DFT results

Calculations on the (100) surface of CaO3 (space group Aea2) with r2SCAN yield a surface ionization energy of 4.89 eV.
Calculations on Fr2NaAlP2 (francium sodium aluminum phosphide) (space group Ibam, no. 72) with r2SCAN+rVV10 yield an electron density of states mass of 0.19 m_e, an effective density of conduction states at 300 K of 2e+18 per cm³, a distance to the next conduction band of 0.11 eV, a hole mass of 2.2 m_e, a hole density of states mass of 3.5 m_e and an effective density of valence states at 300 K of 1.6e+20 per cm³.
Calculations on manganese selenate (space group Pmn21, no. 31) with HSE06 yield a theoretical band gap of 4.05 eV.
With r2SCAN+SOC, we obtain for electrons in KLiO (space group Cmce) a highest power factor over relaxation time (300 K) of 2.9 ×10¹⁰ W/(m K² s), a highest power factor over relaxation time (600 K) of 8.0 ×10¹⁰ W/(m K² s) and a highest power factor over relaxation time (900 K) of 14 ×10¹⁰ W/(m K² s).